RbW2O6 in R3m, #160 by DFT-HSE06 -> energy of formation -2.1 eV per atom